Calculated properties

When Ba₂Mg₃In₅ in P4̄m2, #115 is calculated with r2SCAN (remark: metallic, and in good metals electrons carry most of the heat), the K/μ is 1.47, the speed of longitudinal sound waves is 3.75 km/s, the transverse sound velocity is 2.24 km/s, the average sound velocity is 2.48 km/s, the Debye temperature (Θ_D) is 238 K and the minimal lattice thermal conductivity (k_min) is 0.48 W/m·K.
When AgHg₂AlS₄(100) surface in I4̄2m, #121 (11.5-Å-thick slab) is calculated with HSE06, the mean nearest-neighbour (NN) spacing is 2.330 Å, the film thickness t from the outermost nuclear positions is 11.82 Å and the minimum interatomic distance is 2.221 Å.
We ran vdW-DF on AlBr₂I in C2/m, #12 and found that its conduction-band effective mass is 1.21 m_0.
When LiTl₂CuS₂ in Ibam, #72 is calculated with r2SCAN+rVV10, the principal component of the electric field gradient at the lithium site is 0.019 ×10²¹ V/m², the electric field gradient asymmetry η at the lithium nucleus is 0.94, the magnitude of C_Q(Li) is 0.018 MHz, the highest pure quadrupole resonance frequency of lithium is 0.010 MHz, the principal component of the electric field gradient at the thallium site is -1.69 ×10²¹ V/m² and the electric field gradient asymmetry η at the thallium nucleus is 0.13.
When CrFe₃P₄ in Pm, #6 is calculated with r2SCAN, the largest sphere-integrated spin magnetisation is 1.47 μB.
When a molybdenum substitutional on copper in delafossite copper gallium oxide (with 25% molybdenum) is calculated with r2SCAN+rVV10 (remark: doubtful: the result may have an error that comes from the set-up or the analysis), the max. atomic spin moment m_s is 2.397 μB.
When Fe₂Ni in P3̄m1, #164 is calculated with HSE06, the D(E) averaged from about 0.2 eV below to about 0.2 eV above E_F is 0.296 states/eV per atom, the DOS spin polarization near E_F is -26.74 % and the max. atomic spin moment m_s is 3.429 μB.
When the (11-20) surface of Rb2MgFeH6 in P-3m1 (11.9 Å film) is calculated with LAK, the surface ionization potential (IP) is 2.67 eV.
We ran HSE06 on Ni₂AuSn in Amm2, #38 and found that its D(E) averaged from about 0.2 eV below to about 0.2 eV above E_F is 0.344 states/eV per atom.
When Ca₂MgSn₅ in Pbam, #55 is calculated with r2SCAN, the electronic density of states N(E_F) with SO coupling is 0.42 per eV per atom.
When a neutral vacant oxygen site in Ba₄In₆O₁₃ in Iba2, #45 (O-rich growth conditions, 8c site at fractional coordinates (0.13, 0.13, 0.5)) is calculated with r2SCAN, the unrelaxed defect formation energy is 3.86 eV and the total magnetic moment change ΔM is 0.0 μB.
When Y₅GaTe₅ in C2/m, #12 is calculated with r2SCAN+rVV10, the ρ × λ (worst axis) is 176 ×10⁻¹⁶ Ω m².